Simulation summary

At the r2SCAN + spin-orbit coupling level, TiFeSi [Pnma] shows a MAE per unit volume of 0.48 MJ/m³, a magnetocrystalline anisotropy (MCA) of 0.12 meV per magnetic atom, a μ₀H_a of 2.1 T, a magnetic hardness parameter κ of 1.34, an upper limit of the energy product of 66 kJ/m³ and a spin-only magnetisation of 0.58 T.
According to DFT (r2SCAN), Sc5SiO5 [C2/m] has an ε_2^inter(3 eV) of 6.3 and an ε_2^inter(5 eV) of 3.5.
At the r2SCAN with HSE06 band edges level, a Ga vacancy defect (VGa) in Ga3Al2P3S3 [Pmm2] (on the 1a site, fractional coordinates 0, 0, 0) shows a charge-state transition level (2−/3−) referenced to the VBM of 1.55 eV and a charge-state transition level (2−/3−) under the CBM of 1.12 eV.
According to r2SCAN+U, Co8O2(TeO6)(AsO4)2 [P2_1/c] has an average Bader charge of Co of 1.42 e, an average Bader charge of As of 2.83 e, an average Bader charge of Te of 3.39 e and an average Bader charge of O of -1.27 e.